DFT results

| Compound | Space group | Method | Result |
|---|---|---|---|
| orthorhombic Pt<sub>2</sub>B | Pnnm, #58 | DFT (PBEsol) | cell volume 77.26 Å³; number of formula units Z 2 |
| tetragonal LaIn<sub>2</sub>O<sub>4</sub>I | P4/mmm, #123 | AM05 | volume of the unit cell 148.8 Å³; number of atoms in the cell 8 |
| rhombohedral CuAl<sub>6</sub> | R-3, #148 | EAM (force field) | unit cell volume (hexagonal axes, 21 atoms) 335.7 Å³ |
| Sc5IrPd4 | P4/mmm | r2SCAN meta-GGA | cell volume (10 atoms) 176.0 Å³ |
| TiV2Cl6 | C2/m | r²SCAN+rVV10 | unit cell volume 752.0 Å³; number of atoms in the cell 36 |
| rhombohedral V<sub>3</sub>Mo<sub>3</sub>Si<sub>2</sub> | R32, #155 | r2SCAN meta-GGA | cell volume V (hexagonal axes) 326.7 Å³; number of atoms in the cell 24 |
| tetragonal Sc<sub>2</sub>LaCu | P4mm, #99 | DFT (PBEsol) | unit-cell volume 92.50 Å³; number of atoms in the cell 4; volume per atom 23.13 Å³ |
| CdGa4Sb4Se | R3m | r²SCAN+SOC | cell volume (hexagonal axes, 30 atoms) 865.7 Å³; volume per atom 28.86 Å³ |
| tetragonal HgBe<sub>4</sub>S<sub>5</sub> | I-4, #82 | PBEsol+D3 | unit cell volume 313.8 Å³; number of formula units Z 2; volume per atom 15.69 Å³ |
| trigonal Ge<sub>2</sub>HgS<sub>2</sub>Te | P-3m1, #164 | MACE-MPA-0 (machine-learned potential) | unit-cell volume (6 atoms) 137.0 Å³ |
| monoclinic TiTaVSi<sub>6</sub> | P2, #3 | DFT (PBEsol) | cell volume (Z = 1) 122.0 Å³ |
| cubic gold | Fm-3m, #225 | CHGNet 0.3.0 (machine-learned potential) | unit cell volume 72.60 Å³; number of atoms in the cell 4; volume per atom 18.15 Å³ |
| rhombohedral CeB<sub>3</sub>C<sub>3</sub> | R3m, #160 | DFT-LDA | volume of the unit cell (hexagonal axes, 21 atoms) 193.6 Å³; volume per atom 9.219 Å³ |
| cubic Ba<sub>3</sub>CdTi<sub>4</sub>O<sub>12</sub> | Im-3m, #229 | HSE06 hybrid DFT | unit-cell volume 489.6 Å³; number of formula units Z 2 |
| hexagonal TiNiSi | P-62m, #189 | DFT (PBEsol) | conventional cell volume (Z = 3) 115.1 Å³ |
| orthorhombic Mo<sub>5</sub>Ru<sub>3</sub> | Cmmm, #65 | optB88-vdW | volume of the conventional unit cell 244.0 Å³; number of formula units Z 2; volume per atom 15.25 Å³ |
| tetragonal Nb<sub>3</sub>Au<sub>2</sub> | I4/mmm, #139 | DFT (PBEsol) | volume of the unit cell (Z = 2) 172.5 Å³ |
| SbO2 | P-1 | r2SCAN meta-GGA | conventional cell volume 425.0 Å³; number of atoms in the cell 24 |
| tetragonal Mn<sub>3</sub>SnAs | P-4m2, #115 | DFT-LDA | volume of the conventional unit cell (5 atoms) 85.00 Å³ |
| monoclinic Hg<sub>2</sub>ZnTe<sub>3</sub> | Cc, #9 | r2SCAN meta-GGA | unit cell volume 790.1 Å³; number of formula units Z 4 |
| InAlTe3 | P21/c | r²SCAN+D4 | unit cell volume (Z = 4) 684.2 Å³ |
| Ti2N2O | Cmc21 | PBE+U | unit cell volume (Z = 4) 338.0 Å³; volume per atom 16.90 Å³ |
| tetragonal Re<sub>2</sub>Al | I4/mmm, #139 | PBE0 | cell volume (6 atoms) 84.60 Å³ |
| trigonal PdNiAg<sub>2</sub>Sn<sub>4</sub> | P-3m1, #164 | SevenNet-l3i5 (machine-learned potential) | volume of the unit cell 172.4 Å³; number of atoms in the cell 8; volume per atom 21.55 Å³ |